Y5Ni2Au2 (Cmce, No. 64)
functional: r²SCAN
N(E_F): 0.68 per eV per atom

RhPd5Pt6 (Immm, No. 71)
functional: r²SCAN
N(E_F): 1.33 per eV per atom

LaNi3PdGa (P2/m)
functional: r²SCAN
N(E_F): 0.39 per eV per atom

MnCuGa (P-62m)
functional: r²SCAN
N(E_F): 0.37 per eV per atom

La3V2N6 (I4/mmm)
functional: r²SCAN
N(E_F): 0.25 per eV per atom

Ti2Co3In (P4/mmm, No. 123)
functional: r²SCAN
N(E_F): 0.34 per eV per atom

Sc8GeP3Se4 (R-3m, No. 166)
functional: r²SCAN
N(E_F): 0.36 per eV per atom

Co2NiCu (P4mm, No. 99)
functional: r²SCAN
N(E_F): 0.54 per eV per atom

Sc2MgPt4Ga (P4/mmm, No. 123)
functional: r²SCAN
N(E_F): 0.35 per eV per atom

BaMg4Au4 (P42/nmc)
functional: r²SCAN
N(E_F): 0.35 per eV per atom

ScInGe (Cmcm, No. 63)
functional: r²SCAN
N(E_F): 0.33 per eV per atom

Ti2Pd9Ag (P4/mmm, No. 123)
functional: r²SCAN
N(E_F): 0.53 per eV per atom